Calculated properties

1. CdMoTeO6 [P-421m], on the r2SCAN+rVV10 structure: QSGW calculated smallest direct band-gap energy E<sub>g</sub>,dir 5.85 eV [measured: band gap 3.59 eV (tetragonal)]
2. monoclinic La<sub>2</sub>Ti<sub>2</sub>O<sub>7</sub> (lanthanum dititanate) [C2/m]: r2SCAN meta-GGA E above hull 88 meV per atom, crystal binding energy relative to isolated atoms 6.93 eV per atom, calculated density 4.44 g cm⁻³ [measured: La2Ti2O7 (P21): density 5.6 g/cm³]
3. rhombohedral VRuCoSi<sub>3</sub> (vanadium ruthenium cobalt silicide) [R3m], under 3 GPa: r2SCAN meta-GGA atomic volume 13.8 A^3/atom
4. C20H32O6 [C2]: r2SCAN+rVV10 minimum carbon–hydrogen bond distance d<sub>min</sub> 1.09 Å, minimum carbon–oxygen bond distance d<sub>min</sub> 1.21 Å, minimum C–C interatomic distance 1.34 Å
5. Gd2SiO4Te [Pbcm]: HSE06 hybrid DFT calculated smallest direct band-gap energy E<sub>g</sub>,dir 2.82 eV, calculated band gap including spin-orbit coupling 2.58 eV
6. orthorhombic GaAl<sub>3</sub>Sb<sub>3</sub>As [Pmm2]: r2SCAN meta-GGA lowest zone-centre optic mode frequency (negative when imaginary) 64.92 1/cm
7. monoclinic KCa<sub>2</sub>AcTe<sub>4</sub> (potassium calcium actinium telluride) [P2/m]: r2SCAN+rVV10 energy spacing of the two uppermost valence bands 0.01 eV
8. monoclinic C<sub>14</sub>H<sub>18</sub>MgO [C2/c]: r2SCAN+rVV10 effective mass of electrons 2.50 mₑ
9. AlGa2NO7 [Cm]: r2SCAN meta-GGA (remark: without LO-TO splitting) ω<sub>max</sub>(Γ) 1396 1/cm
10. orthorhombic MoAlB<sub>4</sub> (molybdenum aluminum boride) [Immm], point defect F<sub>B</sub>, 1-in-16 replacement: HSE06 hybrid DFT substitution energy 0.81 eV
11. cubic K<sub>2</sub>Ni<sub>2</sub>O<sub>3</sub> (potassium nickel oxide) [I2<sub>1</sub>3]: r2SCAN+U net magnetic moment μ 0.00 μB per atom
12. monoclinic intermetallic MgNiPt<sub>5</sub>Au<sub>3</sub> [C2/m]: r2SCAN meta-GGA bulk modulus B<sub>0</sub> 189 GPa
13. alpha-Ti [P63/mmc], +1% uniaxial strain along [11-20]: HSE06 hybrid DFT lowest zone-centre optic mode frequency (negative when imaginary) 49.31 1/cm
14. Gd5Mo2O12 [C2/m]: r2SCAN meta-GGA (remark: the magnetic order is undecided) net magnetic moment μ 0.32 μB per atom
15. (010)-oriented monoclinic In<sub>4</sub>GaPAs<sub>4</sub> surface [Cm], 8.4 Å slab: DFT (PBEsol) conduction band minimum below the vacuum level 4.00 eV
16. Hf2CoNiSi4 [Pm]: HSE06 hybrid DFT atomic volume 13.8 A^3/atom